Crystal & Space group & System & Method & Result & experimental value \\
\hline
TiNa$_{2}$O$_{3}$ & C2/c & - & r2SCAN+rVV10 & ΔH$_{f}$ -2.7 eV/atom & TiNa2O3 (phase not stated): formation enthalpy = -1591.2 kJ/mol (298 K) \\
Pt$_{7}$K$_{2}$ & R$\bar{3}$m & (0001) surface plane, another cut & r2SCAN & surface formation energy 0.9 J m-2 & - \\
LiMgPdSn & F-43m & - & LDA (VWN) & average DOS within approximately ±0.2 eV of the Fermi level 0.270 states/eV per atom; average band velocity magnitude at E$_{F}$ 9.765 10⁵ m/s & - \\
Ga$_{2}$BaTe$_{4}$ & Cccm & - & r2SCAN & ΔH$_{f}$ -1.0 eV/atom & - \\